At the r²SCAN with spin–orbit coupling level, free carriers (electrons) in spinel Y2MgS4 shows a S at carrier concentration 1e+18 cm⁻³ and T = 900 K of -550 uV/K, a S at carrier concentration 1e+19 cm⁻³ and T = 900 K of -354 uV/K, a S at carrier concentration 1e+20 cm⁻³ and T = 900 K of -176 uV/K and a S at carrier concentration 1e+21 cm⁻³ and T = 900 K of -92 uV/K.
At the r²SCAN with spin–orbit coupling level, electrons in IOF3 [P212121] shows a S at carrier concentration 1e+18 cm⁻³ and T = 900 K of -628 uV/K, a S at carrier concentration 1e+19 cm⁻³ and T = 900 K of -430 uV/K, a S at carrier concentration 1e+20 cm⁻³ and T = 900 K of -239 uV/K and a S at carrier concentration 1e+21 cm⁻³ and T = 900 K of -86 uV/K.